First-principles data

compound; symmetry; theory; remark; result
Na2SrPbCl6; R3; MVS; doubtful; hole mass (harmonic mean over directions) 5.735 m_e
Li4LaCu3F12; Im-3; DFT-HSE06; -; calculated gap of one spin 6.98 eV
SrCa2BN3; P4/mmm; r²SCAN + spin-orbit coupling; The undoped crystal's own electrons and holes change the coefficient by 10 μV/K or more up to 10¹⁹ per cm³ at 600 K and up to 10¹⁹ at 900 K, and the second set's often at heavier doping and lower temperature too. Those values, of which some even have their sign reversed, hang on the gap, and on giving electrons and holes the same relaxation time. r2SCAN usually makes a gap too narrow. HSE06 gives these bands a gap of 0.87 eV; "undoped Seebeck coefficient with scattering by density of states (300 K) -734 μV/K; undoped Seebeck coefficient with scattering by density of states (600 K) -389 μV/K; undoped Seebeck coefficient with scattering by density of states (900 K) -271 μV/K"
Nb7Ru6B8; P6/m; DFT-r2SCAN; -; "unscreened plasma energy of free electrons 2.49 eV; least unscreened plasma energy over polarisations 1.71 eV; sunlight absorbed by an opaque piece 40 %; daylight through a 10 nm film 11 %; mean interband ε2 from 800 to 2500 nm 41"